B-Ta2O5 (C2/c), H on O's site, site 8f at 0.11 0.45 0.97 / DD-RSH-CAM (remark: further charges may be stable) / no-phonon line energy for hole trapping by the defect in charge state 0 4.87 eV / Franck–Condon relaxation energy on hole trapping by the 0 charge state 0.90 eV / mean phonon energy E_ph for capture of a hole by the 0 charge state 96 meV / S (Huang–Rhys, lower bound) for h⁺ capture at q = 0 9.3 / classical NMP hole-capture barrier (initial charge state 0) 4.38 eV / PL band maximum ħω_max for radiative capture of a VBM hole in charge state 0 3.97 eV
Zn4P6N12S (I-43m), N vacancy / r2SCAN with HSE06 band edges (remark: further charges may be stable) / no-phonon line energy for hole trapping by the defect in charge state -1 3.05 eV / Franck–Condon relaxation energy on hole trapping by the -1 charge state 0.81 eV / mean phonon energy E_ph for capture of a hole by the -1 charge state 76 meV / classical NMP hole-capture barrier (initial charge state -1) 1.54 eV / PL band maximum ħω_max for radiative capture of a VBM hole in charge state -1 2.23 eV / photoluminescence linewidth at 300 K for recombination of a valence-band hole with the defect in charge state -1 0.62 eV
Rh2ZnSe4 (Fd-3m, No. 227), zinc self-interstitial (Zn_i) / r2SCAN with HSE06 band edges (remark: further charges may be stable) / no-phonon line energy for hole trapping by the defect in charge state +1 0.67 eV / Franck–Condon relaxation energy on hole trapping by the +1 charge state 0.43 eV
AuOF (R-3, No. 148), hydrogen at an interstitial site (H_i) / r2SCAN with HSE06 band edges / no-phonon line energy for hole trapping by the defect in charge state 0 1.75 eV / Franck–Condon relaxation energy on hole trapping by the 0 charge state 0.63 eV / PL band maximum ħω_max for radiative capture of a VBM hole in charge state 0 1.12 eV / photoluminescence linewidth at 300 K for recombination of a valence-band hole with the defect in charge state 0 0.47 eV
olivine-type SnMg2S4, sulfur self-interstitial (S_i) / r2SCAN with HSE06 band edges (remark: further charges may be stable) / no-phonon line energy for electron trapping by the defect in charge state +2 2.25 eV / Franck-Condon shift d_FC for capture of an electron by a center of charge +2 1.61 eV
barium zirconium borate (R-3, No. 148), fluorine substitutional on oxygen (F_O) / r2SCAN with HSE06 band edges / no-phonon line energy for hole trapping by the defect in charge state -1 4.29 eV / Franck–Condon relaxation energy on hole trapping by the -1 charge state 1.76 eV / mean phonon energy E_ph for capture of a hole by the -1 charge state 83 meV / classical NMP hole-capture barrier (initial charge state -1) 0.91 eV / PL band maximum ħω_max for radiative capture of a VBM hole in charge state -1 2.53 eV / photoluminescence linewidth at 300 K for recombination of a valence-band hole with the defect in charge state -1 0.94 eV
W2Ag3Na3O6F6 (R-3, No. 148), hydrogen at an interstitial site (H_i) / r2SCAN with HSE06 band edges / no-phonon line energy for hole trapping by the defect in charge state -1 2.35 eV / Franck–Condon relaxation energy on hole trapping by the -1 charge state 1.21 eV / PL band maximum ħω_max for radiative capture of a VBM hole in charge state -1 1.15 eV / photoluminescence linewidth at 300 K for recombination of a valence-band hole with the defect in charge state -1 0.62 eV
Rb2GeS3 (C2/m, No. 12), antimony substitutional on germanium (Sb_Ge) / r2SCAN+rVV10 with HSE06 band edges / no-phonon line energy for electron trapping by the defect in charge state +1 1.75 eV / Franck-Condon shift d_FC for capture of an electron by a center of charge +1 0.94 eV / average phonon energy for electron capture in charge state +1 34 meV / lower-bound Huang-Rhys factor for capture of an electron by the defect with charge +1 28.0 / classical NMP barrier (e⁻ capture, initial charge state +1) 0.18 eV / E_em (radiative e⁻ capture, initial charge +1) 0.81 eV
ordered Hf0.5Zr0.5O2 (P21, No. 4), sulfur substitutional on oxygen (S_O), site at 0.43 0.14 0.37, multiplicity 2, Wyckoff letter a / DD-RSH-CAM (remark: further charges may be stable) / no-phonon line energy for hole trapping by the defect in charge state -1 5.99 eV / Franck–Condon relaxation energy on hole trapping by the -1 charge state 0.71 eV / mean phonon energy E_ph for capture of a hole by the -1 charge state 69 meV / S (Huang–Rhys, lower bound) for h⁺ capture at q = -1 10.3 / classical NMP hole-capture barrier (initial charge state -1) 9.85 eV / PL band maximum ħω_max for radiative capture of a VBM hole in charge state -1 5.28 eV
CsAgCl2 (Cmcm), Ag vacancy / r2SCAN+rVV10 with HSE06 band edges (remark: further charges may be stable) / no-phonon line energy for electron trapping by the defect in charge state 0 2.70 eV / Franck-Condon shift d_FC for capture of an electron by a center of charge 0 0.75 eV / average phonon energy for electron capture in charge state 0 25 meV / lower-bound Huang-Rhys factor for capture of an electron by the defect with charge 0 30.6 / classical NMP barrier (e⁻ capture, initial charge state 0) 1.27 eV / E_em (radiative e⁻ capture, initial charge 0) 1.95 eV
aluminium selenide (Cc, No. 9), silicon substitutional on aluminum (Si_Al), site at 0 0.08 0, multiplicity 4, Wyckoff letter a / r2SCAN+rVV10 with HSE06 band edges / no-phonon line energy for hole trapping by the defect in charge state -1 1.79 eV / Franck–Condon relaxation energy on hole trapping by the -1 charge state 0.95 eV / mean phonon energy E_ph for capture of a hole by the -1 charge state 24 meV / S (Huang–Rhys, lower bound) for h⁺ capture at q = -1 39.0 / classical NMP hole-capture barrier (initial charge state -1) 0.18 eV / PL band maximum ħω_max for radiative capture of a VBM hole in charge state -1 0.84 eV
lanthanum pyrosilicate (C2/m, No. 12), magnesium substitutional on lanthanum (Mg_La) / r2SCAN with HSE06 band edges (remark: further charges may be stable) / no-phonon line energy for electron trapping by the defect in charge state 0 4.59 eV / Franck-Condon shift d_FC for capture of an electron by a center of charge 0 1.36 eV / average phonon energy for electron capture in charge state 0 68 meV / lower-bound Huang-Rhys factor for capture of an electron by the defect with charge 0 19.9 / classical NMP barrier (e⁻ capture, initial charge state 0) 1.92 eV / E_em (radiative e⁻ capture, initial charge 0) 3.23 eV
ordered Ge0.5Si0.5S2 (I-4, No. 82), phosphorus substitutional on silicon (P_Si) / r2SCAN with HSE06 band edges (remark: further charges may be stable) / no-phonon line energy for hole trapping by the defect in charge state -1 2.58 eV / Franck–Condon relaxation energy on hole trapping by the -1 charge state 0.70 eV / mean phonon energy E_ph for capture of a hole by the -1 charge state 34 meV / S (Huang–Rhys, lower bound) for h⁺ capture at q = -1 20.4 / classical NMP hole-capture barrier (initial charge state -1) 1.26 eV / PL band maximum ħω_max for radiative capture of a VBM hole in charge state -1 1.88 eV
C8H7KO2S (P21/c), S vacancy / r2SCAN+rVV10 with HSE06 band edges / no-phonon line energy for electron trapping by the defect in charge state +1 2.61 eV / Franck-Condon shift d_FC for capture of an electron by a center of charge +1 1.17 eV / E_em (radiative e⁻ capture, initial charge +1) 1.44 eV / luminescence band width at 300 K for capture of an electron by the defect with charge +1 0.66 eV
BaZrO3 (R-3c), interstitial O / r2SCAN with HSE06 band edges (remark: further charges may be stable) / no-phonon line energy for hole trapping by the defect in charge state -2 2.40 eV / Franck–Condon relaxation energy on hole trapping by the -2 charge state 1.35 eV / PL band maximum ħω_max for radiative capture of a VBM hole in charge state -2 1.05 eV / photoluminescence linewidth at 300 K for recombination of a valence-band hole with the defect in charge state -2 0.68 eV
cubic zinc telluride, molybdenum at an interstitial site (Mo_i) / HSE / no-phonon line energy for hole trapping by the defect in charge state 0 1.44 eV / Franck–Condon relaxation energy on hole trapping by the 0 charge state 0.23 eV / mean phonon energy E_ph for capture of a hole by the 0 charge state 20 meV / S (Huang–Rhys, lower bound) for h⁺ capture at q = 0 11.6 / classical NMP hole-capture barrier (initial charge state 0) 1.59 eV / PL band maximum ħω_max for radiative capture of a VBM hole in charge state 0 1.21 eV
normal spinel magnesium aluminum oxide, beryllium substitutional on aluminum (Be_Al) / HSE / no-phonon line energy for electron trapping by the defect in charge state 0 5.75 eV / Franck-Condon shift d_FC for capture of an electron by a center of charge 0 1.39 eV / average phonon energy for electron capture in charge state 0 77 meV / lower-bound Huang-Rhys factor for capture of an electron by the defect with charge 0 18.0 / classical NMP barrier (e⁻ capture, initial charge state 0) 3.42 eV / E_em (radiative e⁻ capture, initial charge 0) 4.36 eV
Al4P6S18 (C2, No. 5), chlorine substitutional on sulfur (Cl_S), Wyck. 4c, x/a = 0.08, y/b = 0.02, z/c = 0.76 / r2SCAN+rVV10 with HSE06 band edges (remark: further charges may be stable) / no-phonon line energy for hole trapping by the defect in charge state -1 1.80 eV / Franck–Condon relaxation energy on hole trapping by the -1 charge state 0.57 eV / mean phonon energy E_ph for capture of a hole by the -1 charge state 31 meV / S (Huang–Rhys, lower bound) for h⁺ capture at q = -1 18.2 / classical NMP hole-capture barrier (initial charge state -1) 0.66 eV / PL band maximum ħω_max for radiative capture of a VBM hole in charge state -1 1.23 eV
Ga3Sr3SbSi2O14 (P321, No. 150), oxygen vacancy defect (Vac_O), 6g (0.09, 0.22, 0.77) / r2SCAN with HSE06 band edges (remark: further charges may be stable; From another starting structure this defect rearranged the whole cell, so a lower form exists, its energies are upper limits, and its levels may be wrong) / no-phonon line energy for hole trapping by the defect in charge state +1 2.80 eV / Franck–Condon relaxation energy on hole trapping by the +1 charge state 1.51 eV / mean phonon energy E_ph for capture of a hole by the +1 charge state 49 meV / S (Huang–Rhys, lower bound) for h⁺ capture at q = +1 30.9 / classical NMP hole-capture barrier (initial charge state +1) 0.28 eV / PL band maximum ħω_max for radiative capture of a VBM hole in charge state +1 1.30 eV
tetragonal strontium tin oxide, strontium-on-tin antisite (Sr_Sn) / r2SCAN with HSE06 band edges (remark: further charges may be stable) / no-phonon line energy for electron trapping by the defect in charge state -1 1.91 eV / Franck-Condon shift d_FC for capture of an electron by a center of charge -1 1.38 eV / average phonon energy for electron capture in charge state -1 52 meV / lower-bound Huang-Rhys factor for capture of an electron by the defect with charge -1 26.4 / classical NMP barrier (e⁻ capture, initial charge state -1) 0.05 eV
diamond-cubic germanium (Fd-3m, No. 227), substitutional tellurium dopant (Te_Ge) / r2SCAN with HSE06 band edges / no-phonon line energy for hole trapping by the defect in charge state +1 0.41 eV / Franck–Condon relaxation energy on hole trapping by the +1 charge state 0.09 eV / PL band maximum ħω_max for radiative capture of a VBM hole in charge state +1 0.33 eV / photoluminescence linewidth at 300 K for recombination of a valence-band hole with the defect in charge state +1 0.16 eV
Sr5Ge2N6 (C2/c), interstitial Ge / r2SCAN with HSE06 band edges (remark: further charges may be stable) / no-phonon line energy for electron trapping by the defect in charge state +4 1.64 eV / Franck-Condon shift d_FC for capture of an electron by a center of charge +4 1.51 eV
Au2Sr4BaO8 (I4/mmm, No. 139), strontium vacancy defect (Vac_Sr) / r2SCAN with HSE06 band edges (remark: further charges may be stable) / no-phonon line energy for electron trapping by the defect in charge state -1 2.07 eV / Franck-Condon shift d_FC for capture of an electron by a center of charge -1 0.70 eV / average phonon energy for electron capture in charge state -1 55 meV / lower-bound Huang-Rhys factor for capture of an electron by the defect with charge -1 12.7 / classical NMP barrier (e⁻ capture, initial charge state -1) 0.67 eV / E_em (radiative e⁻ capture, initial charge -1) 1.37 eV
Ta2O9Te2 (P21/c, No. 14), tellurium vacancy defect (Vac_Te), reduced coordinates (0.13, 0.64, 0.82), position 4e / r2SCAN with HSE06 band edges / no-phonon line energy for hole trapping by the defect in charge state -1 2.53 eV / Franck–Condon relaxation energy on hole trapping by the -1 charge state 1.17 eV / mean phonon energy E_ph for capture of a hole by the -1 charge state 82 meV / classical NMP hole-capture barrier (initial charge state -1) 0.39 eV / PL band maximum ħω_max for radiative capture of a VBM hole in charge state -1 1.35 eV / photoluminescence linewidth at 300 K for recombination of a valence-band hole with the defect in charge state -1 0.76 eV
BiAsO4 (P21/c), interstitial As / r2SCAN with HSE06 band edges / no-phonon line energy for hole trapping by the defect in charge state 0 3.01 eV / Franck–Condon relaxation energy on hole trapping by the 0 charge state 1.34 eV / mean phonon energy E_ph for capture of a hole by the 0 charge state 41 meV / classical NMP hole-capture barrier (initial charge state 0) 0.52 eV / PL band maximum ħω_max for radiative capture of a VBM hole in charge state 0 1.67 eV / photoluminescence linewidth at 300 K for recombination of a valence-band hole with the defect in charge state 0 0.68 eV
ordered In0.5Al0.5P (I-42d, No. 122), phosphorus-on-aluminum antisite (P_Al) / r2SCAN with HSE06 band edges / no-phonon line energy for hole trapping by the defect in charge state +1 1.23 eV / Franck–Condon relaxation energy on hole trapping by the +1 charge state 0.27 eV / mean phonon energy E_ph for capture of a hole by the +1 charge state 36 meV / S (Huang–Rhys, lower bound) for h⁺ capture at q = +1 7.7 / classical NMP hole-capture barrier (initial charge state +1) 0.85 eV / PL band maximum ħω_max for radiative capture of a VBM hole in charge state +1 0.96 eV
Bi2Ti4O11 (C2/c), Bi on Ti's site, site 8f at 0.15 0.26 0.02 / r2SCAN with HSE06 band edges / no-phonon line energy for hole trapping by the defect in charge state 0 2.18 eV / Franck–Condon relaxation energy on hole trapping by the 0 charge state 1.21 eV / mean phonon energy E_ph for capture of a hole by the 0 charge state 47 meV / classical NMP hole-capture barrier (initial charge state 0) 0.20 eV / PL band maximum ħω_max for radiative capture of a VBM hole in charge state 0 0.98 eV / photoluminescence linewidth at 300 K for recombination of a valence-band hole with the defect in charge state 0 0.66 eV
β-tin(II) tetraborate, indium substitutional on tin (In_Sn) / r2SCAN with HSE06 band edges / no-phonon line energy for electron trapping by the defect in charge state 0 2.54 eV / Franck-Condon shift d_FC for capture of an electron by a center of charge 0 1.24 eV / average phonon energy for electron capture in charge state 0 78 meV / lower-bound Huang-Rhys factor for capture of an electron by the defect with charge 0 15.9 / classical NMP barrier (e⁻ capture, initial charge state 0) 0.34 eV / E_em (radiative e⁻ capture, initial charge 0) 1.31 eV
BT4 (Pmmn, No. 59), oxygen self-interstitial (O_i) / r2SCAN with HSE06 band edges (remark: further charges may be stable) / no-phonon line energy for electron trapping by the defect in charge state -1 2.34 eV / Franck-Condon shift d_FC for capture of an electron by a center of charge -1 1.58 eV / average phonon energy for electron capture in charge state -1 65 meV / lower-bound Huang-Rhys factor for capture of an electron by the defect with charge -1 24.2 / classical NMP barrier (e⁻ capture, initial charge state -1) 0.09 eV
TiLa2O5 (Pnma, No. 62), titanium self-interstitial (Ti_i) / r2SCAN with HSE06 band edges (remark: further charges may be stable) / no-phonon line energy for hole trapping by the defect in charge state +3 3.01 eV / Franck–Condon relaxation energy on hole trapping by the +3 charge state 1.12 eV / mean phonon energy E_ph for capture of a hole by the +3 charge state 67 meV / S (Huang–Rhys, lower bound) for h⁺ capture at q = +3 16.7 / PL band maximum ħω_max for radiative capture of a VBM hole in charge state +3 1.89 eV
Ge4Se3S (P-1), Ti on Ge's site, site 2i at 0.24 0.62 0.62 / r2SCAN+rVV10 with HSE06 band edges / no-phonon line energy for electron trapping by the defect in charge state +1 0.82 eV / Franck-Condon shift d_FC for capture of an electron by a center of charge +1 0.23 eV / average phonon energy for electron capture in charge state +1 21 meV / lower-bound Huang-Rhys factor for capture of an electron by the defect with charge +1 11.0 / classical NMP barrier (e⁻ capture, initial charge state +1) 0.39 eV / E_em (radiative e⁻ capture, initial charge +1) 0.60 eV
scheelite strontium tungsten oxide, lithium substitutional on strontium (Li_Sr) / r2SCAN with HSE06 band edges / no-phonon line energy for electron trapping by the defect in charge state 0 4.92 eV / Franck-Condon shift d_FC for capture of an electron by a center of charge 0 0.95 eV / average phonon energy for electron capture in charge state 0 70 meV / lower-bound Huang-Rhys factor for capture of an electron by the defect with charge 0 13.5 / classical NMP barrier (e⁻ capture, initial charge state 0) 4.17 eV / E_em (radiative e⁻ capture, initial charge 0) 3.98 eV